Crystal & Symmetry & Functional & Result \\
\hline
MoCrCoIr & Pmmm & r2SCAN+SOC & Cr orbital moment for magnetization along the c axis 0.025 μB; Co orbital moment for magnetization along the c axis 0.069 μB \\
tetragonal V₄Rh₅Pt₄ & I4/m & r2SCAN+SOC & V orbital moment for magnetization along the c axis 0.009 μB; Pt orbital moment for magnetization along the c axis 0.011 μB; mL(V) with spins along the a direction 0.014 μB \\
monoclinic RbCuMnBr₆ & C2 & r2SCAN+SOC & Cu orbital moment for magnetization along [−0.46 0 1] 0.037 μB; Mn orbital moment for magnetization along [−0.46 0 1] 0.034 μB; Cu orbital magnetic moment (spin quantization axis along [201]) 0.022 μB; Mn orbital magnetic moment (spin quantization axis along [201]) 0.023 μB \\
FeRh9Pt2 & P4/mmm & r2SCAN+SOC & Pt orbital moment for magnetization along the c axis 0.005 μB; mL(Pt) with spins along the a direction 0.006 μB \\
orthorhombic MnRu₃ & Pmmn & r2SCAN+SOC & μ_orb of Mn (spins ∥ b) 0.029 μB; Mn orbital moment for magnetization along the c axis 0.027 μB \\
LaCrPoO6 & P-31c & r2SCAN+SOC & Cr orbital magnetic moment (spin quantization axis along [120]) -0.032 μB \\
tetragonal Ni₂PtGa & P4/mmm & r2SCAN+SOC & Pt orbital moment for magnetization along the c axis 0.022 μB; mL(Pt) with spins along the a direction 0.038 μB \\
tetragonal TaMn₂Pt & P4/mmm & r2SCAN+SOC & Ta orbital moment for magnetization along the c axis -0.072 μB; Ta orbital magnetic moment (spin quantization axis along [110]) -0.073 μB \\
trigonal NbFe₈Al₃ & P3m1 & r2SCAN+SOC & Nb orbital moment for magnetization along the c axis -0.022 μB; mL(Nb) with spins along the a direction -0.019 μB \\
tetragonal Hf₃CoRh₂ & P4/mmm & r2SCAN+SOC & Co orbital moment for magnetization along the c axis 0.071 μB; Rh orbital moment for magnetization along the c axis 0.004 μB; mL(Co) with spins along the a direction 0.075 μB; mL(Rh) with spins along the a direction 0.007 μB \\
tetragonal Ti₃TaFe₂ & P4/mmm & r2SCAN+SOC & mL(Ta) with spins along the a direction 0.001 μB \\
tetragonal LaMnRuGe₂ & I4̄m2 & r2SCAN+SOC & Ru orbital moment for magnetization along the c axis 0.040 μB \\
Fe3Co & C2/m & r2SCAN+SOC & μ_orb of Co (spins ∥ b) 0.067 μB \\
tetragonal Ti₆CoRh & I4/mmm & r2SCAN+SOC & Co orbital moment for magnetization along the c axis 0.040 μB; mL(Co) with spins along the a direction 0.042 μB \\
tetragonal HfFe₂Pd₉ & P4/mmm & r2SCAN+SOC & Fe orbital moment for magnetization along the c axis 0.060 μB \\
tetragonal WFeRh₂ & P4/mmm & r2SCAN+SOC & Fe orbital moment for magnetization along the c axis 0.087 μB; Rh orbital moment for magnetization along the c axis -0.009 μB; mL(Rh) with spins along the a direction -0.009 μB \\
tetragonal Hf₂FeIr & P4/mmm & r2SCAN+SOC & Fe orbital moment for magnetization along the c axis 0.035 μB; Fe orbital magnetic moment (spin quantization axis along [110]) 0.021 μB; Ir orbital magnetic moment (spin quantization axis along [110]) 0.037 μB \\
rhombohedral FeNi₂Cu & R3̄m & r2SCAN+SOC & Ni orbital moment for magnetization along the c axis 0.048 μB; mL(Ni) with spins along the a direction 0.045 μB \\
tetragonal MgCrRu₂ & P4/mmm & r2SCAN+SOC & Cr orbital moment for magnetization along the c axis 0.008 μB \\